First-principles data

Compound & Space group & Case & Functional & Remark & Result \\
\hline
tetragonal Y-Pt-Al compound YPt2Al2 & P4/nmm, tetragonal & - & DFT (r2SCAN) & - & unscreened plasma energy of free electrons 4.16 eV; least unscreened plasma energy over polarisations 2.75 eV; lowest plasmon 16.22 eV; plasmonic quality −ε1/ε2 at 633 nm 0.65; sunlight absorbed by an opaque piece 37 %; daylight through a 10 nm film 36 % \\
trigonal Ga2NpF6 (gallium neptunium fluoride) & P-3m1, trigonal & - & r2SCAN+rVV10 shifted to the HSE06 gap & - & calculated onset above band gap 0.26 eV; onset of direct absorption at 10 per μm 2.90 eV; direct absorption at 589 nm 0.90 per μm; efficiency of an ideal solar cell 0.5 μm thick by direct absorption 17.8 % \\
rhombohedral Ca-Ni-Cd compound CaNi2Cd & R-3m, rhombohedral & - & MACE-MPA-0 (machine-learned potential) & - & volume 20.2 Å³ per atom \\
monoclinic Sr6Ag2O (strontium silver oxide) & P21/c, monoclinic & - & DFT (r2SCAN) & - & field gradient Vzz (Ag) 3.42 ×10²¹ V/m²; field gradient's asymmetry (Ag) 0.25; field gradient Vzz (O) -1.23 ×10²¹ V/m²; field gradient's asymmetry (O) 0.96; quadrupole coupling size (O) 0.763 MHz; highest NQR line (O) 0.203 MHz \\
CaIrP & I41md & - & DFT (r2SCAN) & - & field gradient Vzz (Ca) 1.32 ×10²¹ V/m²; field gradient's asymmetry (Ca) 0.93; quadrupole coupling size (Ca) 1.30 MHz; highest NQR line (Ca) 0.253 MHz; field gradient Vzz (P) 2.23 ×10²¹ V/m²; field gradient's asymmetry (P) 0.38 \\
tetragonal Cr-Rh-Pd compound CrRhPd2 & P4/mmm, tetragonal & - & DFT (r2SCAN) & - & states at the Fermi level per eV per atom of its element (Cr 3d) 1.07; states at the Fermi level per eV per atom of its element (Rh 4d) 1.73; states at the Fermi level per eV per atom of its element (Pd 4d) 0.90 \\
rhombohedral PbSnF6 (lead tin fluoride) & R-3, rhombohedral & - & DFT (r2SCAN) & - & distance to the next valence band 1.41 eV \\
orthorhombic Mn-Fe-Al compound MnFeAl2 & Cmmm, orthorhombic & - & DFT (r2SCAN) & - & calculated band gap 0.00 eV \\
Se in place of Ge at the interface of GaAs on Ge(110) & - & 1.46×10¹⁴ per cm² & DFT (r2SCAN) & - & segregation energy (from the interior of Ge) -0.30 eV; shift of the band offsets (GaAs less Ge) 0.39 eV \\
L21 TaCo2Al & - & -2.25% (001) biaxial strain & DFT-PBEsol & - & volume 12.5 Å³ per atom \\
double perovskite Ca2ScSbO6 & - & at a temperature of 600 K & DFT (r2SCAN) & - & median free path (heat carriers) 19 nm; median speed (heat carriers) 3.9 km/s; median lifetime (heat carriers) 4.0 ps \\
triclinic C34H32CoN6O6 & P-1, triclinic & - & r2SCAN+rVV10 & - & bulk over shear modulus 2.48; longitudinal sound speed 4.24 km/s; transverse sound speed 2.17 km/s; mean sound speed 2.43 km/s; Debye temperature 345 K; minimum lattice thermal conductivity 1.1 W/(m K) \\
CsBSe3 & P21/c & - & r2SCAN+rVV10 & - & electron density of states mass 4.0 m_e; effective density of conduction states at 300 K 2e+20 per cm³; distance to the next conduction band 0.00 eV; hole mass 1.4 m_e; hole density of states mass 2.0 m_e; effective density of valence states at 300 K 7e+19 per cm³ \\
orthorhombic SrCa3Te2S2 & Cmmm, orthorhombic & +1.5% (001) biaxial strain & DFT (r2SCAN) & - & lowest optical phonon at the zone centre (negative if imaginary) -61.40 cm⁻¹; mean electronic relative permittivity 5.121; long-wavelength refractive index (mean over directions) 2.263 \\
orthorhombic Sr2YBiCu2O7 & Ima2, orthorhombic & - & DFT (r2SCAN) & - & calculated least direct gap slope with log volume -1.69 eV; log moment slope with log volume 0.36; hydrostatic bulk modulus 111 GPa \\
orthorhombic Zr-Mn compound Zr3Mn & Cmcm, orthorhombic & - & DFT (r2SCAN) & - & log moment slope with log volume 1.12; hydrostatic bulk modulus 88.0 GPa \\
orthorhombic MgSeO4 (magnesium selenate) & Cmcm, orthorhombic & holes & r2SCAN with spin–orbit coupling & - & Seebeck coefficient at 900 K (doping 1e+18 per cm³) 822 μV/K; Seebeck coefficient at 900 K (doping 1e+19 per cm³) 624 μV/K; Seebeck coefficient at 900 K (doping 1e+20 per cm³) 426 μV/K; Seebeck coefficient at 900 K (doping 1e+21 per cm³) 233 μV/K \\
monoclinic La6Bi3Te2Se & C2/m, monoclinic & - & r2SCAN+rVV10 & metallic, and in good metals electrons carry most of the heat & bulk over shear modulus 1.85; longitudinal sound speed 3.72 km/s; transverse sound speed 2.08 km/s; mean sound speed 2.32 km/s; Debye temperature 213 K; minimum lattice thermal conductivity 0.42 W/(m K) \\
TaNb3Be4B4 & P-6m2 & - & r2SCAN, Reuss's bound at 300 K & - & Reuss bulk modulus at 300 K by r2SCAN 231.3 GPa \\
tetragonal Ni-Rh-In compound NiRhIn2 & P4/mmm, tetragonal & - & DFT (r2SCAN) & - & plasma frequency 5.23 eV; rms Fermi velocity 5.77 ×10⁵ m/s; resistivity times mean free path 11.2 ×10⁻¹⁶ Ω m²; lowest plasma frequency 5.07 eV; highest plasma frequency 5.54 eV; resistivity times mean free path along best axis 9.20 ×10⁻¹⁶ Ω m² \\
tetragonal AgCuInGaTe4 & I-4, tetragonal & - & r2SCAN with spin–orbit coupling & The undoped crystal's own electrons and holes change the coefficient by 10 μV/K or more up to 10¹⁸ per cm³ at 600 K and up to 10¹⁹ at 900 K, and the second set's often at heavier doping and lower temperature too. Those values, of which some even have their sign reversed, hang on the gap, and on giving electrons and holes the same relaxation time. r2SCAN usually makes a gap too narrow. HSE06 gives these bands a gap of 0.90 eV & undoped carriers of each sign (300 K) 4.6e+14 per cm³; undoped carriers of each sign (600 K) 1.1e+17 per cm³; undoped carriers of each sign (900 K) 1e+18 per cm³ \\
orthorhombic MgAlON & Pca21, orthorhombic & CB electrons & r2SCAN with spin–orbit coupling & - & Seebeck coefficient at 600 K (doping 1e+18 per cm³) -443 μV/K; Seebeck coefficient at 600 K (doping 1e+19 per cm³) -250 μV/K; Seebeck coefficient at 600 K (doping 1e+20 per cm³) -91 μV/K \\
tetragonal Al4NPAs2 & P-42m, tetragonal & +2% (001) biaxial strain & PET-MAD-S 1.6 (machine-learned potential) & without LO-TO splitting & highest zone-center phonon 489 cm⁻¹ \\
tetragonal Pb4MgS3Se2 & I4mm, tetragonal & applied [100]–[001] shear of +1.5% & r2SCAN+rVV10 & doubtful: the cells may differ in a second way, such as a distortion that only some of them made, so their differences needn't come from the stated change & calculated band gap 0.95 eV \\